DFT results

NaSbSe2 [P21/c] was studied in r2SCAN, where its volume of the unit cell equals 435.0 Å³ and its number of formula units Z equals 4. Within r2SCAN, La3YO6 [R-3] is found to have a volume of the unit cell (hexagonal axes, 60 atoms) of 1051 Å³ and a volume per atom of 17.51 Å³. Ti2N [R-3m] was studied in HISS, where its volume of the unit cell (hexagonal axes) equals 109.5 Å³ and its number of atoms in the cell equals 9. Cs₃TlTeS [#31] was studied in PBE, where its volume of the unit cell (12 atoms) equals 547.3 Å³. TaSi [#109] was studied in PET-MAD-S 1.6 (machine-learned potential), where its volume of the unit cell (Z = 4) equals 134.8 Å³. Within r2SCAN, Nd5Pb2Sn2 [Cmce] is found to have a volume of the unit cell of 1149 Å³ and a number of atoms in the cell of 36. Within r2SCAN, ZnIn₄Ga₅ [#5] is found to have a volume of the unit cell (Z = 2) of 424.2 Å³ and a volume per atom of 21.21 Å³. Within rev-vdW-DF2, Hf3PtS6Se2 [P3m1] is found to have a volume of the unit cell of 268.3 Å³, a number of atoms in the cell of 12 and a volume per atom of 22.36 Å³. BeAg2I2Br2 [Fmm2] was studied in PET-OMAD-S (machine-learned potential), where its volume of the unit cell (Z = 4) equals 857.1 Å³. Within LDA, Ag₂CdSnTe₃Se [#8] is found to have a volume of the unit cell (16 atoms) of 486.7 Å³ and a volume per atom of 30.42 Å³. telluronevskite (Bi3TeSe2) [P-3m1] was studied in rev-vdW-DF2, where its volume of the unit cell (Z = 2) equals 379.0 Å³ and its volume per atom equals 31.58 Å³. Within PET-MAD-S 1.6+D3(BJ) (machine-learned potential), arsenic(III) iodide [#148] is found to have a volume of the unit cell (hexagonal axes) of 907.7 Å³ and a number of formula units Z of 6. Zn₂SnO₃(CO₃) [#2] was studied in r2SCAN+rVV10, where its volume of the unit cell equals 868.0 Å³ and its number of formula units Z equals 8. Within AM05, GeSi₅N₈ [#216] is found to have a volume of the unit cell (56 atoms) of 479.8 Å³ and a volume per atom of 8.567 Å³. Within PBE, VFeP₈ [#15] is found to have a volume of the unit cell of 618.0 Å³ and a number of formula units Z of 4. Within LDA, TiSnPtS₆ [#146] is found to have a volume of the unit cell (hexagonal axes, Z = 3) of 529.6 Å³.